## Rb2ReBr4F2 (C2/m)
HSE06 results
theoretical Eg (direct): 2.80 eV

## Ca2Ge (Fm-3m)
HSE06 results
theoretical Eg (direct): 1.06 eV